[diffusion Monte Carlo on cohesion (with LDA's fixed nodes, against r2SCAN+rVV10)] calcite CaCO₃ [R-3c]: diffusion Monte Carlo correction to the cohesive energy = -0.17 eV/atom